{"compound": "wurtz-stannite MgCu2SiS4", "method": "AMSET without the carriers' screening of phonons (r2SCAN's bands fitted to HSE06's, with spin-orbit coupling)", "fraction of hole scattering due to polar phonons in the pure crystal at 900 K [%]": 96, "AMSET p-type PF_best/PF_worst at 900 K and the optimal doping for the best axis": 3.2, "maximum p-type power factor along the best axis at 900 K from AMSET [μW/(cm K²)]": 14.9, "AMSET electrical conductivity at 900 K for a hole concentration of 10¹⁹ cm⁻³ [S/cm]": 5, "hole mobility at p = 10¹⁹ cm⁻³ and 900 K (AMSET) [cm2/V·s]": 3}